First-principles data

monoclinic C10H6N2O6Re2 (P21/m) / r²SCAN+rVV10 / magnitude of CQ(N): 3.41 MHz / highest ν_NQR(N): 3.00 MHz
monoclinic Na3ReO4(OH)2 (P21/m) / r2SCAN / magnitude of CQ(H): 0.273 MHz / highest ν_NQR(H): 0.206 MHz
triclinic C18H28CoN14O2S2 (P-1) / r²SCAN+rVV10 / magnitude of CQ(O): 8.81 MHz / highest ν_NQR(O): 2.39 MHz / zz component of the S electric-field-gradient tensor in its principal axis system: 20.7 ×10²¹ V/m² / EFG asymmetry parameter η at the S site: 0.03 / magnitude of CQ(S): 34.8 MHz / highest ν_NQR(S): 17.4 MHz
Ba2SrPd9 (R-3m) / r2SCAN / magnitude of CQ(Sr): 55.7 MHz / highest ν_NQR(Sr): 9.29 MHz